First-principles data

Calculations on CuAsTe in P3̄m1 with PET-OMat-S (machine-learned potential) yield a cell volume (6 atoms) of 153.3 Å³ and a volume per atom of 25.56 Å³. With r2SCAN, we obtain for PtSnTe in P213 a cell volume of 280.2 Å³, a number of atoms in the cell of 12 and a volume per atom of 23.35 Å³. With RPBE, we obtain for CdSc2O4 in Fd-3m a cell volume of 765.6 Å³ and a number of atoms in the cell of 56. Calculations on YSb₂O₄Cl in P4/mmm with r2SCAN yield a cell volume (Z = 1) of 124.6 Å³. Calculations on CdSiN₂ in I4̄2d with r2SCAN yield a cell volume (16 atoms) of 188.2 Å³ and a volume per atom of 11.76 Å³. Calculations on LuTaO₄ in P4̄m2 with PBE yield a cell volume of 67.66 Å³ and a number of formula units Z of 1. With PBE, we obtain for HfTe₂ in P3̄m1 a cell volume (3 atoms) of 97.95 Å³. With HSE06, we obtain for K₂SI₃Br₃ in Fmm2 a cell volume of 1290 Å³, a number of atoms in the cell of 36 and a volume per atom of 35.84 Å³. Calculations on Hg2SnSiAs4 in Fmm2 with PBEsol yield a cell volume of 835.5 Å³ and a number of atoms in the cell of 32. Calculations on AuPt₂Zn in P4/mmm with PBEsol yield a cell volume of 60.28 Å³ and a number of atoms in the cell of 4. With r²SCAN+rVV10, we obtain for TlAgTeCl₆ in P312 a cell volume (9 atoms) of 272.6 Å³ and a volume per atom of 30.29 Å³. Calculations on CaYZn2Ga2 in P-3m1 with PET-MAD-S 1.6 (machine-learned potential) yield a cell volume of 125.4 Å³, a number of atoms in the cell of 6 and a volume per atom of 20.91 Å³.